Calculated properties

When Ag3Au12Al [P4/mmm] is calculated with r2SCAN, the states at Fermi level with spin-orbit coupling is 0.31 per eV per atom.
When monoclinic AsOCl [#5] is calculated with r2SCAN+rVV10 shifted to the HSE06 gap, the refractive index at 589 nm (at 46° from c) is 1.81, the refractive index at 589 nm (along b) is 1.91 and the refractive index at 589 nm (at 30° from a) is 2.12.
We ran r2SCAN+rVV10 shifted to the HSE06 gap on K4VS4 [P42/nmc] and found that its refractive index at long wavelengths is 1.91, its electronic permittivity is 3.67, its refractive index at 589 nm is 2.06, its birefringence at long wavelengths is 0.016, its birefringence at 589 nm is 0.081 and its onset of direct absorption at 1 per μm is 2.09 eV.
When a (100)-oriented surface of tetragonal KAg2PSe4 [#121] (3.4 Å thick film) is calculated with r2SCAN, the calculated band gap is 2.24 eV.
When monoclinic Sc6SiP2S3 [#12] is calculated with r2SCAN, the electrons per atom (filled shells, S 3p) is 4.8 and the band centre from the Fermi level (filled shells, S 3p) is -5.08 eV.
We ran r2SCAN on tetragonal Zr2CrZn [#123] and found that its permittivity at 633 nm (ε1) is 2.5 and its permittivity at 633 nm (ε2) is 23.
When MnFe4Ga [P3m1] is calculated with r2SCAN, the density is 8.00 g/cm³, the energy above competing phases is 111 meV/atom, the cohesive energy is 4.11 eV/atom and the states at Fermi level is 0.50 per eV per atom.
When Zn2ScIn3O8 [R-3m] is calculated with PBEsol, the lowest optical phonon at the zone centre (negative if imaginary) is 74.39 cm⁻¹, the mean electronic relative permittivity is 4.653 and the long-wavelength refractive index (mean over directions) is 2.157.